DFT results

r2SCAN gives spinel magnesium orthogermanate (T/K = 600) a 100 × F_cubic/F_harmonic at classical thermal displacements of 21, a percentage contribution of four-phonon processes to the scattering of heat-carrying phonons of 6 and a tunnelling contribution as a percentage of thermal conductivity of 6.

HSE06 gives BaTlInAs2 in C2/m a calculated lowest direct bandgap of 0.92 eV, a calculated E_g (with SOC) of 0.33 eV and a calculated lowest direct energy gap with spin–orbit effects of 0.85 eV.

r2SCAN predicts that Zr4SiN2 in Cmcm has a bulk modulus of 185 GPa.

r2SCAN gives PtBe4Al in R-3m a theoretical density of 7.20 g/cm³, an energy relative to competing phases of 61 meV atom⁻¹, a cohesive energy of 4.50 eV atom⁻¹ and a density of states at the Fermi level of 0.16 per eV per atom.

PBEsol predicts that Au6Sn5 in C2/c (+0.75% biaxial strain in the (001) plane) (remark: doubtful: the k-mesh, or the interpolation on it, may be too coarse) has a DOS near E_F (about ±0.4 eV) of 0.380 states/eV per atom.

HSE06+BSE predicts that CdCN2 in R-3m (+1.5% biaxial strain in the (11-20) plane) has an electron–hole binding energy of the lowest direct excitonic state of 0.411 eV and an index of refraction at 589 nm (excitons included) of 2.161.

r2SCAN gives Ba6Ga2O in P2_1/c a 46 component of the elastic stiffness tensor in Voigt notation of -0.1 GPa.

r2SCAN predicts that CoSbP in P2_1/c has an occupation n_3d per Co atom of 8.0, a Co 3d-band center vs. VBM (occupied states) of -2.24 eV, an occupation n_5s per Sb atom of 1.7, a Sb 5s-band center vs. VBM (occupied states) of -9.43 eV, an occupation n_5p per Sb atom of 3.2 and a Sb 5p-band center vs. VBM (occupied states) of -3.72 eV.

r2SCAN predicts that Ca3Au4Ga4 in Immm has a reflectance (λ = 450 nm) of 60 %, a reflectance (λ = 550 nm) of 66 %, a reflectance (λ = 633 nm) of 72 % and a reflectance (λ = 650 nm) of 72 %.

r²SCAN+U shifted to the HSE06 gap gives Li3Ca2MoO6 in C2/m a n(0) of 2.00, an optical dielectric constant of 4.02, a n at 589 nm of 2.05, a long-wavelength refractive-index anisotropy of 0.094, a refractive-index anisotropy at 589 nm of 0.070 and an energy at which direct absorption first reaches 1 per micrometre of 2.06 eV.

r²SCAN with HSE06 band edges predicts that a C atom occupying an O lattice site (C_{O}) in silver zinc phosphate in P2_1 (on the 2a site, fractional coordinates 0.33, 0.47, 0.16) has a transition level ε(+2/+1) measured from the VBM of 0.29 eV, a transition level ε(+2/+1) measured down from the CBM of 3.60 eV, a transition level ε(+1/0) measured from the VBM of 1.24 eV, a donor ionization energy (+1/0) of 2.65 eV, an acceptor ionization energy (0/-1) of 2.59 eV and a transition level ε(0/-1) measured down from the CBM of 1.31 eV.

rev-vdW-DF2 predicts that NaPbP in P63mc has a ΔH_f of -0.2 eV atom⁻¹.